With r2SCAN with HSE06 band edges, we obtain for the point defect Tm$_\text{Sr}$ in Ga2 Ge2 O8 Sr1 in No. 14 (remark: further charges may be stable) a non-4f unpaired-electron count for net charge +1 of 0.00 and a non-4f unpaired-electron count for net charge 0 of 1.